DFT results

Q: What does PBEsol give for Ag1 In1 Se4 Si1 (I-4, no. 82)?
A: The cell volume is 348.4 Å³ and the number of formula units Z is 2.

Task: estimate the PBEsol result for Zr3Ge2Sn (P3m1).
Answer: cell volume V (Z = 2) 271.4 Å³ and volume per atom 22.62 Å³

Q: What does SevenNet-l3i5 (machine-learned potential) give for Co1 Fe3 Pd4 (P4/mmm, no. 123)?
A: The unit cell volume is 111.4 Å³ and the number of formula units Z is 1.

Q: What does HSE06 give for Ca1 Hg1 O2 (R-3m, no. 166)?
A: The unit cell volume (hexagonal axes, 12 atoms) is 209.6 Å³ and the volume per atom is 17.47 Å³.

Q: What does r²SCAN+rVV10 give for Mg4TeSe3 (P-43m)?
A: The conventional cell volume is 222.1 Å³ and the number of atoms in the cell is 8.

Q: What does r2SCAN give for Cu1 H1 Li1 Pd2 (P3m1, no. 156)?
A: The cell volume is 57.70 Å³, the number of atoms in the cell is 5 and the volume per atom is 11.54 Å³.

Task: estimate the r2SCAN result for ordered MgHf<sub>0.5</sub>Zr<sub>0.5</sub> (P2<sub>1</sub>/m, no. 11).
Answer: volume of the unit cell 185.4 Å³ and number of atoms in the cell 8

Q: What does r2SCAN give for F2 Li1 O2 Os1 (P2/c, no. 13)?
A: The cell volume V (12 atoms) is 131.8 Å³.

Task: estimate the HSE12s result for Ag2 Al1 Ga1 Zr2 (P-6m2, no. 187).
Answer: volume of the conventional unit cell 111.3 Å³, number of atoms in the cell 6 and volume per atom 18.54 Å³

Task: estimate the SevenNet-0 (machine-learned potential) result for CaOsO2S (P4/mmm).
Answer: conventional cell volume (5 atoms) 75.19 Å³

Q: What does PBEsol give for ordered GaP<sub>0.5</sub>Sb<sub>0.5</sub> (P-4m2, no. 115)?
A: The volume of the unit cell (4 atoms) is 96.31 Å³.

Task: estimate the PBEsol+U result for tetragonal rutile SnO<sub>2</sub>.
Answer: volume of the unit cell 73.22 Å³ and number of formula units Z 2

Q: What does r2SCAN give for Bi1 Ca1 O5 V1 (P2<sub>1</sub>/c, no. 14)?
A: The unit-cell volume is 515.5 Å³, the number of atoms in the cell is 32 and the volume per atom is 16.11 Å³.

Task: estimate the PBEsol result for As2 Pd7 Sc1 (I4/mmm, no. 139).
Answer: unit cell volume (Z = 2) 318.7 Å³

Q: What does r2SCAN give for Mg5CdBi4 (R3m)?
A: The unit cell volume (hexagonal axes) is 1747 Å³, the number of formula units Z is 6 and the volume per atom is 29.11 Å³.

Q: What does r²SCAN+U give for Cu1 F1 Nb1 O3 (P-1, no. 2)?
A: The unit cell volume is 138.8 Å³ and the number of formula units Z is 2.

Task: estimate the r2SCAN result for Au1 Li1 Sb1 (P4/nmm, no. 129).
Answer: unit cell volume (Z = 2) 134.5 Å³

Q: What does PBEsol give for Sb3 Sn1 (R-3m, no. 166)?
A: The unit-cell volume (hexagonal axes, Z = 6) is 690.3 Å³.

Q: What does r2SCAN give for Br6 Mn1 Tc1 (R3, no. 146)?
A: The cell volume (hexagonal axes, 24 atoms) is 720.5 Å³.

Q: What does r2SCAN give for Cu2 Se3 Ta2 Te1 (P3m1, no. 156)?
A: The conventional cell volume (8 atoms) is 157.0 Å³ and the volume per atom is 19.63 Å³.

Task: estimate the r²SCANh result for Co3 Hg1 Mg4 O32 P8 Sr4 (P1, no. 1).
Answer: unit cell volume (52 atoms) 620.4 Å³

Task: estimate the r2SCAN result for Mn5Fe5Si6 (Amm2).
Answer: unit cell volume 384.3 Å³ and number of atoms in the cell 32

Task: estimate the PBEsol result for IrCo3Ni4Ge4 (P3m1).
Answer: volume of the unit cell 141.8 Å³ and number of atoms in the cell 12

Task: estimate the r2SCAN result for Ca2 O10 Si1 Sn1 Ti2 (C2, no. 5).
Answer: volume of the conventional unit cell 396.3 Å³ and number of atoms in the cell 32

Task: estimate the PET-MAD-S 1.6 (machine-learned potential) result for Se1 Te1 Zn2 (P-4m2, no. 115).
Answer: unit-cell volume 102.2 Å³ and number of formula units Z 1

Q: What does SevenNet-0 (machine-learned potential) give for alpha-UO<sub>3</sub> (P-3m1, no. 164)?
A: The volume of the unit cell (Z = 1) is 51.98 Å³ and the volume per atom is 13.00 Å³.

Task: estimate the optB88-vdW result for C1 Li1 N1 O1 (R3m, no. 160).
Answer: conventional cell volume (hexagonal axes, 12 atoms) 130.5 Å³

Q: What does r²SCAN+U+rVV10 give for Fe1 O6 Sn1 Ti1 (P-1, no. 2)?
A: The conventional cell volume (Z = 8) is 832.3 Å³ and the volume per atom is 11.56 Å³.

Q: What does r2SCAN give for K2PbClF6 (Fm-3m)?
A: The conventional cell volume is 852.7 Å³ and the number of atoms in the cell is 40.

Task: estimate the PBEsol result for Al1 Ga1 P2 S6 Se2 (P1, no. 1).
Answer: conventional cell volume 274.2 Å³ and number of atoms in the cell 12

Q: What does r²SCAN+rVV10 give for F6 Mg1 Zr1 (R-3, no. 148)?
A: The volume of the unit cell (hexagonal axes, 24 atoms) is 328.1 Å³.

Q: What does r2SCAN give for Ge1 O8 Si1 Zn4 (I-4, no. 82)?
A: The unit cell volume (28 atoms) is 328.8 Å³ and the volume per atom is 11.74 Å³.